Rh<sub>2</sub>TiTe<sub>6</sub> (P-31m, no. 162) by r2SCAN+D4 -> unit cell volume (9 atoms) 234.5 Å³, volume per atom 26.05 Å³
Rb<sub>2</sub>PbThSe<sub>4</sub> (P2/m, no. 10) by r2SCAN+rVV10 -> unit cell volume 263.8 Å³, number of formula units Z 1
SrCuF<sub>3</sub> (P2/m, no. 10) by GGA-PBE -> unit cell volume (5 atoms) 107.6 Å³
Y<sub>2</sub>Mo<sub>4</sub>O<sub>15</sub> (P2<sub>1</sub>/c, no. 14) by r²SCAN -> unit cell volume 669.1 Å³, number of atoms in the cell 42, volume per atom 15.93 Å³
Fr<sub>2</sub>MoOBr<sub>5</sub> (I4mm, no. 107) by r²SCAN -> cell volume V 650.7 Å³, number of atoms in the cell 18
TiCo<sub>5</sub>Al<sub>4</sub> (P4/mmm, no. 123) by PET-OMat-S (machine-learned potential) -> conventional cell volume 119.5 Å³, number of formula units Z 1, volume per atom 11.95 Å³
In<sub>2</sub>MnSnS<sub>4</sub> (I-42m, no. 121) by r²SCAN -> unit-cell volume (16 atoms) 398.0 Å³
Ga<sub>2</sub>PbBr<sub>6</sub> (R3, no. 146) by LDA -> unit cell volume (hexagonal axes, Z = 3) 786.0 Å³, volume per atom 29.11 Å³
LiSi<sub>3</sub>P<sub>3</sub> (Pbam, no. 55) by r²SCAN -> unit-cell volume 548.0 Å³, number of formula units Z 4
LuS<sub>2</sub> (P2<sub>1</sub>/c, no. 14) by r²SCAN -> cell volume (Z = 4) 229.2 Å³
HfTiS<sub>2</sub>Se<sub>2</sub> (Pm, no. 6) by LDA -> conventional cell volume (6 atoms) 122.8 Å³, volume per atom 20.47 Å³
HfTiNi<sub>2</sub>Sn<sub>2</sub> (P-4m2, no. 115) by LDA -> unit cell volume 103.2 Å³, number of atoms in the cell 6